Simulation summary

DFT-r2SCAN run on radium oxide in P63/mmc finished: total spin moment per formula unit = 0.00 μB
rSCAN run on FeRu7 in Fm-3m (remark: another spin order may be lower) finished: total magnetic moment = 2.13 μB/formula unit
DFT-r2SCAN run on Mn2HgSn in Pmmm (remark: not the ground state) finished: total spin moment per formula unit = 7.82 μB
DFT-PBEsol run on Hf2PdC in Cmcm finished: net magnetic moment per formula unit = 0.00 μB
DFT-r2SCAN run on KCo2Sb2 in I4/mmm finished: net magnetic moment per formula unit = 0.00 μB
r²SCAN+rVV10 run on CaCd2Sb2 in P-3m1 finished: total spin moment per formula unit = 0.00 μB
DFT-PBEsol run on AgNi7 in R-3m (remark: another spin order may be lower) finished: magnetic moment = 3.99 μB per formula unit
DFT-r2SCAN run on Na2CuHgF7 in Imma finished: magnetic moment = 0.00 μB per formula unit
DFT-HSE06 run on SrAlSiN3 in Cc finished: net magnetic moment per formula unit = 0.00 μB
rev-vdW-DF2 run on rucklidgeite (PbBi2Te4) in R-3m finished: net magnetic moment per formula unit = 0.00 μB
revTPSS run on CsCl-type ruthenium aluminide finished: total magnetic moment per formula unit = 0.00 μB
DFT-HSE06 run on two-layer pseudowollastonite (calcium metasilicate) in C2/c finished: total magnetic moment per formula unit = 0.00 μB
DFT-r2SCAN run on AgCu3F6 in C2/m finished: magnetic moment = 2.0 μB per formula unit
r²SCAN+rVV10 run on Ba2GeSb4S10 in P42/mbc finished: net magnetic moment = 0.00 μB/formula unit
DFT-r2SCAN run on TiMn3P2 in P21/m (remark: the magnetic order is undecided) finished: magnetic moment = 0.00 μB/formula unit
DFT-HSE06 run on Mn3PtC in P-4m2 (remark: doubtful) finished: net moment = 0.00 μB per formula unit
r²SCAN+rVV10 run on AlSbO3 in P4/nmm finished: net moment per formula unit = 0.00 μB
DFT-r2SCAN run on Cu4Ge in I4/m finished: total magnetic moment = 0.00 μB per formula unit
r²SCAN+rVV10 run on Mg6Al6Ge4S19 in Pm finished: magnetic moment per formula unit = 0.00 μB
DFT-r2SCAN run on Li2SnO3 in C2/m finished: magnetic moment = 0.00 μB/formula unit
DFT-HSE06 run on paraelectric barium aluminate finished: total spin moment = 0.00 μB/formula unit
r²SCAN+rVV10 run on CsGe2SiP3 in C2/m finished: total spin moment per formula unit = 0.00 μB
DFT-HSE06 run on K2ZnGeO4 in Pca21 finished: total spin moment per formula unit = 0.00 μB
DFT-PBE run on Tl2YSbS4 in P2/m finished: net magnetic moment per formula unit = 0.00 μB
DFT-HSE06 run on TiGeSiO6 in P321 finished: magnetic moment = 0.00 μB per formula unit
DFT-r2SCAN run on LiCaSnN in I4mm finished: net magnetic moment = 0.00 μB/formula unit
DFT-r2SCAN run on Th3As2N2 in R-3m finished: magnetic moment = 0.00 μB/formula unit
DFT-r2SCAN run on Ta3CrB8 in P6/mmm finished: magnetic moment = 0.00 μB/formula unit
DFT-r2SCAN run on Mn3Co8Si5 in Pm-3m finished: net moment per formula unit = 17.00 μB
DFT-r2SCAN run on SrGa7 in P4/mmm finished: magnetic moment per formula unit = 0.00 μB
HSE06+D3 run on InSb3S6 in Cmc21 finished: magnetic moment = 0.00 μB per formula unit
DFT-r2SCAN run on InThMo2N5 in P21/m finished: total magnetic moment = 0.00 μB/formula unit